* CdPbTe2 in R3m: PET-OMat-S (machine-learned potential) cell volume V (hexagonal axes) 505.6 Å³, number of formula units Z 3
* Ti2Se in Pnma: r2SCAN cell volume V 583.9 Å³, number of formula units Z 12